Ca1 Cu1 Se2 Te1 Y1 (space group Cmcm, No. 63), v_Ca, under the most favorable growth conditions for the defect; r²SCAN+rVV10 with HSE06 band edges; midgap formation energy 0.25 eV
Sn3 Ti2 (space group Fdd2, No. 43); DFT (r2SCAN); formation enthalpy -0.12 eV atom⁻¹